According to r²SCAN, YCo4Ge6 [I-42m] has a volume of the conventional unit cell of 330.7 Å³ and a number of formula units Z of 2.
At the r²SCAN+rVV10 level, C$_{15}$H$_{12}$BrNO [P2$_{1}$] shows a volume of the conventional unit cell (60 atoms) of 601.8 Å³.
At the r²SCAN+rVV10 level, KUI$_{2}$Br$_{8}$ [P-1] shows a volume of the conventional unit cell (Z = 1) of 478.7 Å³.
At the PET-OMat-S (machine-learned potential) level, ZnSiO$_{3}$ [Ibam] shows a volume of the conventional unit cell (Z = 8) of 576.6 Å³.